First-principles data

r2SCAN+DMFT at 600 K with a fixed double counting run on Fe3Ni13 (space group P-6m2) finished: sensitivity of the electrical resistivity to a factor-of-ten decrease in the assumed scattering rate = 16 %, κ_el (DMFT, PM phase, T = 600 K) = 19.9 W/mK